ZnFeGe2O6 [P2_1/c, #14] by r2SCAN+U -> hull distance 29 meV/atom, mass density 5.11 g/cm^3
LiBi3O4At2 [Amm2, #38] by DFT (r2SCAN) -> hull distance 0.0 meV/atom, mass density 8.50 g/cm^3, formation energy E_f calculated with spin–orbit coupling (SOC) -1.073 eV atom⁻¹
K2BaCeSe4 [P2/m, #10] by r2SCAN+rVV10 -> hull distance 32 meV/atom, cohesive energy per atom 4.28 eV atom⁻¹, mass density 4.26 g/cm^3
CaGa2As2 [P2/m, #10] by DFT (r2SCAN) -> hull distance 8 meV/atom, cohesive energy per atom 3.47 eV atom⁻¹, mass density 4.79 g/cm^3 [expt.: CaGa2As2 (trigonal): density = 4.793 g/cm³ (200 K, calculated from X-ray cell)]